r2SCAN, harmonic predicts that Hf5Sn3 (P63/mcm) has a vibrational entropy at 298 K by r2SCAN of 320.0 J/(mol K), a highest phonon at Γ without the LO shift by r2SCAN of 228 cm⁻¹, a most imaginary phonon (negative, or 0 if there is none) by r2SCAN of 0 cm⁻¹, a lowest optical phonon at Γ (negative if imaginary) by r2SCAN of 59 cm⁻¹, a mean phonon frequency by r2SCAN of 126 cm⁻¹ and a zero-point energy by r2SCAN of 23.4 meV per atom.

r2SCAN, harmonic, at constant volume gives layered alpha-LiAlO2 a harmonic heat capacity at 298 K by r2SCAN of 67.2 J/(mol K). Experimentally, it has a heat capacity of 67.83 J/(mol K) (α, 298.15 K).

DFT-r2SCAN gives Hf4CoNi (I422) an energy above hull of 47 meV/atom, a cohesive energy of 6.06 eV/atom, a states at Fermi level of 0.64 per eV per atom, an unenhanced Sommerfeld coefficient of 9.00 mJ/(mol K²), a density of 12.87 g/cm³ and a formation energy with spin-orbit coupling of -0.265 eV/atom.

PBEsol+DMFT predicts that Co2NiCdN (P4/mmm) (in the unit cell of Co2NiZnN) has an electronic heat capacity coefficient γ of 39.380 mJ/(mol K²).

a learned potential, harmonic, at constant volume, without any electrons' part, on a structure that the potential relaxed and DFT didn't predicts that OsB (P-6m2) has a harmonic heat capacity at 298 K by a learned potential of 36.2 J/(mol K).

DFT-r2SCAN predicts that Ti4Co7Ge6 (Im-3m) has a vibrational entropy (50 K) of 26 J/(mol K), a vibrational entropy (100 K) of 122 J/(mol K), a vibrational entropy (200 K) of 323 J/(mol K), a vibrational entropy (298 K) of 471 J/(mol K), a vibrational entropy (600 K) of 753 J/(mol K) and a vibrational entropy (1000 K) of 966 J/(mol K).

r2SCAN, quasi-harmonic to first order, at constant pressure, with the electrons' part, if any predicts that Li4ZnGa2 (Cmcm) has a heat capacity at constant pressure at 300 K by r2SCAN of 162.4 J/(mol K).

DFT-r2SCAN gives Ca3Ni7B2 (R-3m) a vibrational entropy (50 K) of 16 J/(mol K), a vibrational entropy (100 K) of 80 J/(mol K), a vibrational entropy (200 K) of 212 J/(mol K), a vibrational entropy (298 K) of 311 J/(mol K), a vibrational entropy (600 K) of 505 J/(mol K) and a vibrational entropy (1000 K) of 654 J/(mol K).

DFT-r2SCAN gives Mg2MoPd9 (P4/mmm) an energy above hull of 12 meV/atom, a cohesive energy of 4.17 eV/atom, a states at Fermi level of 0.64 per eV per atom, an unenhanced Sommerfeld coefficient of 18.1 mJ/(mol K²) and a density of 10.12 g/cm³.

PBEsol+DMFT predicts that HfTi2Mg (P4/mmm) has an electronic heat capacity coefficient γ of 10.576 mJ/(mol K²).

PBEsol+DMFT gives TaTiC2 (Pmmn) an electronic heat capacity coefficient γ of 3.080 mJ/(mol K²).

DFT-r2SCAN predicts that pure Pd3Sn has a volume change on forming from the elements of -11.4 %, a heat of formation of -208.8 kJ/mol and an energy above competing phases of -40 kJ/mol.